Sr$_2$MnCmO$_6$ (space group P2$_1$/c) by r²SCAN+U => calculated whole band gap of the insulating spin 3.74 eV
Te$_4$Ti$_2$V (space group C2/m) by r²SCAN+rVV10 => calculated whole band gap of the insulating spin 0.23 eV
Na3Pu3SbSe8 (space group R-3m) by r²SCAN+rVV10 => calculated whole band gap of the insulating spin 1.89 eV
Ba2MnScSe5 (space group Cmc21) by r²SCAN+rVV10 => calculated whole band gap of the insulating spin 1.94 eV
Eu$_2$F$_8$K (space group C2/m) by DFT-r2SCAN => calculated whole band gap of the insulating spin 4.81 eV
As$_3$MnSr$_3$ (space group Pnma) by r²SCAN+rVV10 => calculated whole band gap of the insulating spin 1.53 eV
BaLa3Mn4O12 (space group Im-3m) by r²SCAN+U => calculated whole band gap of the insulating spin 3.62 eV
KNiUS3 (space group Cmcm) by DFT-r2SCAN => calculated whole band gap of the insulating spin 1.39 eV
LaNiO$_4$Sr (space group I4mm) by r²SCAN+U => calculated whole band gap of the insulating spin 2.50 eV